Computed values

We ran PET-OMat, harmonic (on a structure that the potential relaxed and DFT didn't) on trigonal Ca2GaNi5 in P-3m1 (element: Ni) and found that its upper-to-lower edge frequency ratio of the lowest phonon band gap (machine-learning potential, 1 if no gap) is 1, its vibrational zero-point energy calculated with a machine learning force field is 31.5 meV atom⁻¹, its MLIP vibrational entropy S_vib at 298 K is 266.4 J/(mol K), its harmonic heat capacity at 298 K by a learned potential is 187.2 J/(mol K), its Ni phonon band center (MLIP) is 179 cm⁻¹ and its rms displacement of Ni along one axis at 298 K from a machine-learned potential is 0.091 angstrom.
We ran PET-MAD, harmonic (on a structure that the potential relaxed and DFT didn't) on cubic BiLiSr in F-43m (element: Sr) and found that its upper-to-lower edge frequency ratio of the lowest phonon band gap (machine-learning potential, 1 if no gap) is 1.2, its vibrational zero-point energy calculated with a machine learning force field is 23.0 meV atom⁻¹, its MLIP vibrational entropy S_vib at 298 K is 130.2 J/(mol K), its harmonic heat capacity at 298 K by a learned potential is 72.0 J/(mol K), its Sr phonon band center (MLIP) is 108 cm⁻¹ and its rms displacement of Sr along one axis at 298 K from a machine-learned potential is 0.153 angstrom.
We ran PBEsol, harmonic, at constant volume on LiRh4AlGe2 in R-3m and found that its vibrational heat capacity at 298 K from PBEsol harmonic phonon calculations is 180.0 J/(mol K).
We ran PET-OMAD-S (machine-learned potential) on monoclinic tantalum diarsenide (TaAs2) in C2/m and found that its frequency of the lowest Γ-point optical mode (negative values denote imaginary frequencies) is 121.5 cm⁻¹, its isotropically averaged linear thermal expansion coefficient (TEC) at 300 K is 6.828 ×10⁻⁶ K⁻¹, its overall Grueneisen parameter (T = 300 K) is 1.239, its constant-pressure heat capacity at 300 K is 70.83 J/(mol K) and its entropy S at T = 298.15 K is 94.29 J/(mol K).
In experiments on SiC (4H, P63mc), the linear thermal expansion coefficient is 4.16 10⁻⁶/K (along c). In experiments on SiC (hexagonal, P63mc), the linear thermal expansion coefficient is 4.5 10⁻⁶/K (in the basal plane, average over temperature). In experiments on SiC (phase not stated), the linear thermal expansion coefficient is 4.3 10⁻⁶/K (fibre), the Grüneisen parameter is 0.76 (300 K) and the heat capacity is 27 J/(mol K) (typical value). When 2H-silicon carbide (SiC) is calculated with GGA-PBEsol, the frequency of the lowest Γ-point optical mode (negative values denote imaginary frequencies) is 253.4 cm⁻¹, the isotropically averaged linear thermal expansion coefficient (TEC) at 300 K is 2.253 ×10⁻⁶ K⁻¹, the basal-plane linear expansion coefficient α⊥ at 300 K is 2.214 ×10⁻⁶ K⁻¹, the linear thermal expansion coefficient parallel to the c axis at 300 K is 2.330 ×10⁻⁶ K⁻¹, the overall Grueneisen parameter (T = 300 K) is 0.689 and the constant-pressure heat capacity at 300 K is 27.26 J/(mol K).
We ran a learned potential, harmonic, at constant volume, on a structure that the potential relaxed and DFT didn't on trigonal BaCd2P2 in P-3m1 and found that its harmonic heat capacity at 298 K by a learned potential is 117.5 J/(mol K).
We ran PET-OMAD-S (machine-learned potential) on In2AlSb2As in I-4m2 and found that its frequency of the lowest Γ-point optical mode (negative values denote imaginary frequencies) is 49.01 cm⁻¹, its isotropically averaged linear thermal expansion coefficient (TEC) at 300 K is 6.779 ×10⁻⁶ K⁻¹, its overall Grueneisen parameter (T = 300 K) is 0.770, its constant-pressure heat capacity at 300 K is 142.32 J/(mol K) and its entropy S at T = 298.15 K is 233.46 J/(mol K).
When CsCl-type rhodium aluminide (RhAl) is calculated with PET-OMAD-S (machine-learned potential), the isotropically averaged linear thermal expansion coefficient (TEC) at 300 K is 9.515 ×10⁻⁶ K⁻¹, the overall Grueneisen parameter (T = 300 K) is 1.919, the constant-pressure heat capacity at 300 K is 45.40 J/(mol K) and the entropy S at T = 298.15 K is 50.68 J/(mol K).
We ran GGA-PBEsol on trigonal CdSe2Zn in P3m1 and found that its entropy S at T = 298.15 K is 160.88 J/(mol K).
We ran GGA-PBEsol on rhombohedral GeSSeSn in R3m and found that its frequency of the lowest Γ-point optical mode (negative values denote imaginary frequencies) is 62.82 cm⁻¹, its isotropically averaged linear thermal expansion coefficient (TEC) at 300 K is 13.80 ×10⁻⁶ K⁻¹, its overall Grueneisen parameter (T = 300 K) is 1.125, its constant-pressure heat capacity at 300 K is 98.12 J/(mol K) and its entropy S at T = 298.15 K is 166.88 J/(mol K).
When NaCuH3 in I4/mcm is calculated with r2SCAN, harmonic, the r2SCAN ratio of the top to the bottom of the first phonon gap (1 if gapless) is 1, the r2SCAN ZPE is 116.5 meV atom⁻¹ and the entropy of lattice vibrations at 298 K at the r2SCAN level is 68.5 J/(mol K).
We ran a learned potential, harmonic, at constant volume, on a structure that the potential relaxed and DFT didn't on thiogallate-type cadmium aluminum selenide (CdAl2Se4) and found that its harmonic heat capacity at 298 K by a learned potential is 158.9 J/(mol K).
We ran GGA-PBEsol on hexagonal lithium arsenide (Li3As) in P63/mmc and found that its entropy S at T = 298.15 K is 95.52 J/(mol K).
Experiment gives TiAl3 (I4/mmm) a linear thermal expansion coefficient of 14 10⁻⁶/K. Experiment gives TiAl3 (γ, I4/mmm) a standard entropy of 94.6 J/(mol K) (298 K). Experiment gives TiAl3 (I4/mmm) a heat capacity of 98.38 J/(mol K) (298 K). We ran GGA-PBEsol on L12 titanium trialuminide (TiAl3) in Pm-3m and found that its isotropically averaged linear thermal expansion coefficient (TEC) at 300 K is 11.63 ×10⁻⁶ K⁻¹, its overall Grueneisen parameter (T = 300 K) is 1.622, its constant-pressure heat capacity at 300 K is 90.92 J/(mol K) and its entropy S at T = 298.15 K is 91.56 J/(mol K).
We ran PBEsol, harmonic, at constant volume on orthorhombic N3NaZr2 in Immm and found that its vibrational heat capacity at 298 K from PBEsol harmonic phonon calculations is 117.0 J/(mol K).
We ran GGA-PBE on B1 strontium telluride (SrTe) and found that its isotropically averaged linear thermal expansion coefficient (TEC) at 300 K is 16.55 ×10⁻⁶ K⁻¹, its overall Grueneisen parameter (T = 300 K) is 1.497, its constant-pressure heat capacity at 300 K is 50.12 J/(mol K) and its entropy S at T = 298.15 K is 93.96 J/(mol K).